At the rev-vdW-DF2 level, orthorhombic SnO (Pmn2<sub>1</sub>, #31) (+2.4% shear, axes [100] and [001]) (remark: doubtful: it relaxed to a cell whose proportions differ from the given one's by over 8%) shows a wavenumber of the lowest-lying optical phonon at the Brillouin zone centre (negative if imaginary) of 87.14 cm-1.